DFT results

According to r²SCAN, a PdSn₃/ZnS(110) Schottky contact has an interface energy E_int of 0.81 J/m^2.
At the r²SCAN level, a Ni₃Sb/SiGe(110) Schottky contact shows an interface energy E_int of 0.10 J/m^2.
According to r²SCAN, Zr2Cu on β-Ga2O3(010) has an interface energy E_int of -2.96 J/m^2.
According to r²SCAN, a VSi₂/GaAs(110) Schottky contact has an interface energy E_int of 1.76 J/m^2.
According to r²SCAN, a CoSi/Ge(110) Schottky contact has an interface energy E_int of 1.73 J/m^2.
At the r²SCAN level, YRh5 on α-Ga2O3(0001) shows an interface energy E_int of -1.07 J/m^2.
According to r²SCAN, MoNi3 on α-Ga2O3(0001) has an interface energy E_int of 2.12 J/m^2.
At the r²SCAN level, a PtSn₂/diamond(001) Schottky contact shows an interface energy E_int of 4.33 J/m^2.
At the r²SCAN level, a NiSi₂/Si(001) Schottky contact, with F segregated at the interface shows an interface energy E_int of -0.17 J/m^2.
According to r²SCAN, a Ti/Ga₂AsP(001) Schottky contact has an interface energy E_int of -1.40 J/m^2.
According to r²SCAN, a NbO/β-Ga₂O₃(001) Schottky contact has an interface energy E_int of -2.25 J/m^2.
According to r²SCAN, a RuB₂/InGaP₂(001) Schottky contact has an interface energy E_int of 1.15 J/m^2.
According to r²SCAN, W on GaSb(110) has an interface energy E_int of 1.66 J/m^2.
According to r²SCAN, a Ni₂Si/Ga₂AsSb(110) Schottky contact has an interface energy E_int of 1.18 J/m^2.
According to r²SCAN, a Ta₂Si/Si(001) Schottky contact, with Li segregated at the interface has an interface energy E_int of 1.28 J/m^2.
At the r²SCAN level, W2B on Si(110) shows an interface energy E_int of 1.52 J/m^2.
According to r²SCAN, a Ta₂C/c-BN(110) Schottky contact has an interface energy E_int of 3.09 J/m^2.
At the r²SCAN level, a ScSi/ZnTe(001) Schottky contact shows an interface energy E_int of -0.421 J/m^2.
According to r²SCAN, a Sc₃Si₅/Si(001) Schottky contact, with Ba segregated at the interface has an interface energy E_int of 0.87 J/m^2.
At the r²SCAN level, WGe2 on GaAs(001) shows an interface energy E_int of 1.28 J/m^2.
At the r²SCAN level, an YAg/AlGaN₂(0001) Schottky contact shows an interface energy E_int of -0.04 J/m^2.
At the r²SCAN level, ScRh on GaAs(110) shows an interface energy E_int of 0.45 J/m^2.
According to r²SCAN, a Rh/diamond(111) Schottky contact has an interface energy E_int of 3.33 J/m^2.
According to r²SCAN, a HfRh/AlN(000-1) Schottky contact has an interface energy E_int of 1.66 J/m^2.
According to r²SCAN, TiGa3 on GaN(10-10) has an interface energy E_int of 1.45 J/m^2.
According to r²SCAN, a Nb₄N₅/ZnS(110) Schottky contact has an interface energy E_int of 1.52 J/m^2.
According to r²SCAN, a WSi₂/Si(001) Schottky contact, with Sc segregated at the interface has an interface energy E_int of 1.38 J/m^2.
According to r²SCAN, RhSi on InGaAs2(001) has an interface energy E_int of 1.29 J/m^2.
At the r²SCAN level, a HfMo₂/α-Ga₂O₃(11-20) Schottky contact shows an interface energy E_int of -3.22 J/m^2.
According to r²SCAN, a ZrRu₂/diamond(001) Schottky contact has an interface energy E_int of 3.21 J/m^2.
According to r²SCAN, a Nb₃Au/H-terminated diamond(110) Schottky contact has an interface energy E_int of 1.22 J/m^2.
According to r²SCAN, a CoP/ZnO(0001) Schottky contact has an interface energy E_int of 1.09 J/m^2.